DFT results

Sr3LaRhO6 (#167) was studied in r2SCAN shifted to the HSE06 gap, where its direct absorption edge (α = 1 μm⁻¹) equals 3.87 eV, its calculated E_onset − Eg equals 0.13 eV, its direct absorption edge (α = 10 μm⁻¹) equals 4.17 eV, its direct absorption coefficient at 589 nm equals 0.00 per μm and its ideal solar conversion efficiency of a 0.5 micron thick PV cell without phonon-assisted absorption equals 0.1 %.

Within r2SCAN+rVV10 shifted to the HSE06 gap, C8H14O10S2 (#4) is found to have a direct absorption edge (α = 1 μm⁻¹) of 6.39 eV, a calculated E_onset − Eg of 0.12 eV, a direct absorption edge (α = 10 μm⁻¹) of 7.97 eV, a direct absorption coefficient at 589 nm of 0.00 per μm and an ideal solar conversion efficiency of a 0.5 micron thick PV cell without phonon-assisted absorption of 0.0 %.

Within r2SCAN+U shifted to the HSE06 gap, Na3Ca2UO6 (#12) is found to have a direct absorption edge (α = 1 μm⁻¹) of 4.15 eV, a calculated E_onset − Eg of 0.10 eV, a direct absorption edge (α = 10 μm⁻¹) of 5.84 eV, a direct absorption coefficient at 589 nm of 0.00 per μm and an ideal solar conversion efficiency of a 0.5 micron thick PV cell without phonon-assisted absorption of 0.0 %.

Within r2SCAN+U shifted to the HSE06 gap, SrNi2TeO6 (#146) is found to have a direct absorption edge (α = 1 μm⁻¹) of 4.17 eV, a calculated E_onset − Eg of 0.83 eV, a direct absorption edge (α = 10 μm⁻¹) of 4.63 eV, a direct absorption coefficient at 589 nm of 0.00 per μm and an ideal solar conversion efficiency of a 0.5 micron thick PV cell without phonon-assisted absorption of 0.3 %.

Within r2SCAN+U shifted to the HSE06 gap, LiCoMnO4 (#74) is found to have a direct absorption edge (α = 1 μm⁻¹) of 3.54 eV, a calculated E_onset − Eg of 0.27 eV, a direct absorption edge (α = 10 μm⁻¹) of 3.89 eV, a direct absorption coefficient at 589 nm of 0.00 per μm and an ideal solar conversion efficiency of a 0.5 micron thick PV cell without phonon-assisted absorption of 1.0 %.

SnGeO3 (P21/c) was studied in r2SCAN+rVV10 shifted to the HSE06 gap, where its direct absorption edge (α = 1 μm⁻¹) equals 3.47 eV, its calculated E_onset − Eg equals 0.61 eV, its direct absorption edge (α = 10 μm⁻¹) equals 4.50 eV, its direct absorption coefficient at 589 nm equals 0.00 per μm and its ideal solar conversion efficiency of a 0.5 micron thick PV cell without phonon-assisted absorption equals 1.6 %.

K3NdDy2O6 (#12) was studied in r2SCAN shifted to the HSE06 gap (remark: 4f levels left out), where its direct absorption edge (α = 1 μm⁻¹) equals 5.50 eV, its calculated E_onset − Eg equals 0.14 eV, its direct absorption edge (α = 10 μm⁻¹) equals 5.67 eV, its direct absorption coefficient at 589 nm equals 0.00 per μm and its ideal solar conversion efficiency of a 0.5 micron thick PV cell without phonon-assisted absorption equals 0.0 %.

C20H13ClO3 (#2) was studied in r2SCAN+rVV10 shifted to the HSE06 gap, where its direct absorption edge (α = 1 μm⁻¹) equals 4.06 eV, its calculated E_onset − Eg equals 0.03 eV, its direct absorption edge (α = 10 μm⁻¹) equals 4.16 eV, its direct absorption coefficient at 589 nm equals 0.00 per μm and its ideal solar conversion efficiency of a 0.5 micron thick PV cell without phonon-assisted absorption equals 0.0 %.